Simulation summary

Crystal	Symmetry	Case	Theory	Remark	Calculated bandgap [eV]
orthorhombic GeHfPt2	Cmcm, no. 63	-	HSE06	-	0.00
ScAgSe2	P-421m	on the lattice of TmAgSe2	PBEsol+SOC	-	0.61
trigonal Mn2O8Sr	P-3m1, no. 164	-	HSE06+D3(BJ)	-	2.90
rhombohedral Al7Bi2P3Sb2	R3m, no. 160	-	HSE06	-	0.41
rhombohedral AlGaIn3N5	R3m, no. 160	-3% (10-10) biaxial strain	GW (G₀W₀@HSE06)	-	1.34
tetragonal Br5Fr2INb	I4mm, no. 107	-	HSE06	-	1.22
rhombohedral BeCs4P2	R-3m, no. 166	(10-10) facet, 8.6 Å slab	HSE06	doubtful: two programs disagree under PBEsol	0.59
monoclinic MoSi4TiZr2	Pm, no. 6	-	HISS+SOC	-	0.00